Q: What does a learned potential, quasi-harmonic to first order, at constant pressure, on a structure that the potential relaxed and DFT didn't give for CaBe2Ge2-type NdNi₂As₂?
A: The heat capacity at constant pressure at 300 K by a learned potential is 120.5 J/(mol K).

Task: estimate the PET-OMat, quasi-harmonic to first order, at constant pressure (on a structure that the potential relaxed and DFT didn't) result for KCuMn2O6 [Cmcm].
Answer: heat capacity at constant pressure at 300 K by a learned potential 195 J/(mol K)

Q: What does a learned potential, quasi-harmonic to first order, at constant pressure, on a structure that the potential relaxed and DFT didn't give for orthorhombic PrRh₂Hg₂Tl₅ [Amm2]?
A: The heat capacity at constant pressure at 300 K by a learned potential is 258 J/(mol K).

Task: estimate the a learned potential, quasi-harmonic to first order, at constant pressure, on a structure that the potential relaxed and DFT didn't result for orthorhombic HoScB₄ [Pmmm].
Answer: heat capacity at constant pressure at 300 K by a learned potential 103.8 J/(mol K)

Task: estimate the PET-MAD, quasi-harmonic to first order, at constant pressure (on a structure that the potential relaxed and DFT didn't) result for tetragonal GeTa₄O₁₂ [I4̄].
Answer: heat capacity at constant pressure at 300 K by a learned potential 318 J/(mol K)

Q: What does a learned potential, quasi-harmonic to first order, at constant pressure, on a structure that the potential relaxed and DFT didn't give for filled skutterudite BaIr₄As₁₂?
A: The heat capacity at constant pressure at 300 K by a learned potential is 400 J/(mol K).

Task: estimate the a learned potential, quasi-harmonic to first order, at constant pressure, on a structure that the potential relaxed and DFT didn't result for orthorhombic MgNb₂Ni₃P₃ [Pnma].
Answer: heat capacity at constant pressure at 300 K by a learned potential 201.6 J/(mol K)

Task: estimate the a learned potential, quasi-harmonic to first order, at constant pressure, on a structure that the potential relaxed and DFT didn't result for Pd2In3Pb [Pmma].
Answer: heat capacity at constant pressure at 300 K by a learned potential 150.0 J/(mol K)

Task: estimate the a learned potential, quasi-harmonic to first order, at constant pressure, on a structure that the potential relaxed and DFT didn't result for tetragonal Ti₂WGe₂ [P4/mbm].
Answer: heat capacity at constant pressure at 300 K by a learned potential 115.5 J/(mol K)

Task: estimate the PET-OMat, quasi-harmonic to first order, at constant pressure (on a structure that the potential relaxed and DFT didn't) result for tetragonal CrAsO₄ [P4̄2₁m].
Answer: heat capacity at constant pressure at 300 K by a learned potential 108.6 J/(mol K)
When CrAsO4 (phase not stated) is measured, the heat capacity is 119.1 J/(mol K) (298.15 K).

Task: estimate the a learned potential, quasi-harmonic to first order, at constant pressure, on a structure that the potential relaxed and DFT didn't result for rhombohedral Li₃ScTe₃ [R3̄].
Answer: heat capacity at constant pressure at 300 K by a learned potential 163.8 J/(mol K)

Task: estimate the PET-OMAD, quasi-harmonic to first order, at constant pressure (on a structure that the potential relaxed and DFT didn't) result for cubic Hf₆Ni₈Ir₈Si₇ [Fm3̄m].
Answer: heat capacity at constant pressure at 300 K by a learned potential 676 J/(mol K)

Q: What does a learned potential, quasi-harmonic to first order, at constant pressure, on a structure that the potential relaxed and DFT didn't give for orthorhombic ErCdGa₃ [Imma]?
A: The heat capacity at constant pressure at 300 K by a learned potential is 125.0 J/(mol K).

Q: What does a learned potential, quasi-harmonic to first order, at constant pressure, on a structure that the potential relaxed and DFT didn't give for cubic YOs₄P₁₂ [Im3̄]?
A: The heat capacity at constant pressure at 300 K by a learned potential is 359 J/(mol K).

Q: What does a learned potential, quasi-harmonic to first order, at constant pressure, on a structure that the potential relaxed and DFT didn't give for orthorhombic AlRhSb₂O₈ [Imm2]?
A: The heat capacity at constant pressure at 300 K by a learned potential is 205 J/(mol K).

Task: estimate the a learned potential, quasi-harmonic to first order, at constant pressure, on a structure that the potential relaxed and DFT didn't result for Na4Mg4Bi3Sb [Pmc21].
Answer: heat capacity at constant pressure at 300 K by a learned potential 294 J/(mol K)

Q: What does a learned potential, quasi-harmonic to first order, at constant pressure, on a structure that the potential relaxed and DFT didn't give for skutterudite BaRu₄Sb₁₂?
A: The heat capacity at constant pressure at 300 K by a learned potential is 411 J/(mol K).

Q: What does a learned potential, quasi-harmonic to first order, at constant pressure, on a structure that the potential relaxed and DFT didn't give for hexagonal Zr₆RhGe₂ [P6̄2m]?
A: The heat capacity at constant pressure at 300 K by a learned potential is 216.9 J/(mol K).

Task: estimate the PET-OMAD, quasi-harmonic to first order, at constant pressure (on a structure that the potential relaxed and DFT didn't) result for cubic Nb₂MoAl [Fm3̄m].
Answer: heat capacity at constant pressure at 300 K by a learned potential 94.4 J/(mol K)

Task: estimate the a learned potential, quasi-harmonic to first order, at constant pressure, on a structure that the potential relaxed and DFT didn't result for hexagonal Hf₃W₂Ga₃H [P6₃/mcm].
Answer: heat capacity at constant pressure at 300 K by a learned potential 208.8 J/(mol K)

Q: What does a learned potential, quasi-harmonic to first order, at constant pressure, on a structure that the potential relaxed and DFT didn't give for MgPd6BBi [F-43m]?
A: The heat capacity at constant pressure at 300 K by a learned potential is 212.4 J/(mol K).

Q: What does a learned potential, quasi-harmonic to first order, at constant pressure, on a structure that the potential relaxed and DFT didn't give for orthorhombic Ni₃Ga₄ [Cmmm]?
A: The heat capacity at constant pressure at 300 K by a learned potential is 169.4 J/(mol K).

Q: What does PET-OMAD, quasi-harmonic to first order, at constant pressure (on a structure that the potential relaxed and DFT didn't) give for orthorhombic CaOsGeSi [Cmcm]?
A: The heat capacity at constant pressure at 300 K by a learned potential is 92.4 J/(mol K).

Q: What does a learned potential, quasi-harmonic to first order, at constant pressure, on a structure that the potential relaxed and DFT didn't give for cubic Ho₂TcIn [Fm3̄m]?
A: The heat capacity at constant pressure at 300 K by a learned potential is 98.8 J/(mol K).

Q: What does PET-OMAD, quasi-harmonic to first order, at constant pressure (on a structure that the potential relaxed and DFT didn't) give for hexagonal TaSb [P6/mmm]?
A: The heat capacity at constant pressure at 300 K by a learned potential is 48.8 J/(mol K).

Task: estimate the PET-OMat, quasi-harmonic to first order, at constant pressure, on a structure that the potential relaxed and DFT didn't result for antiperovskite La₃InO [Pm3̄m].
Answer: heat capacity at constant pressure at 300 K by a learned potential 120.5 J/(mol K)

Task: estimate the a learned potential, quasi-harmonic to first order, at constant pressure, on a structure that the potential relaxed and DFT didn't result for CdSe [F-43m].
Answer: heat capacity at constant pressure at 300 K by a learned potential 48.0 J/(mol K)
In experiments on CdSe (P63mc), the heat capacity is 49.58 J/(mol K) (single crystal, 300 K).

Task: estimate the a learned potential, quasi-harmonic to first order, at constant pressure, on a structure that the potential relaxed and DFT didn't result for tetragonal PrRhTl₄Pb [P4/mmm].
Answer: heat capacity at constant pressure at 300 K by a learned potential 177.8 J/(mol K)

Task: estimate the PET-MAD, quasi-harmonic to first order, at constant pressure, on a structure that the potential relaxed and DFT didn't result for PaRh2In [Fm-3m].
Answer: heat capacity at constant pressure at 300 K by a learned potential 100.8 J/(mol K)

Task: estimate the PET-OMAD, quasi-harmonic to first order, at constant pressure (on a structure that the potential relaxed and DFT didn't) result for KBa2SbO [P4/mmm].
Answer: heat capacity at constant pressure at 300 K by a learned potential 130.0 J/(mol K)

Task: estimate the a learned potential, quasi-harmonic to first order, at constant pressure, on a structure that the potential relaxed and DFT didn't result for orthorhombic LiNi₂CrO₄ [Cmmm].
Answer: heat capacity at constant pressure at 300 K by a learned potential 156.0 J/(mol K)

Q: What does a learned potential, quasi-harmonic to first order, at constant pressure, on a structure that the potential relaxed and DFT didn't give for orthorhombic PdGe [Pnma]?
A: The heat capacity at constant pressure at 300 K by a learned potential is 48.4 J/(mol K).